Calculated properties

At the optB86b-vdW level, TiOBr [Pmmn] shows a unit-cell volume of 107.3 Å³ and a number of formula units Z of 2.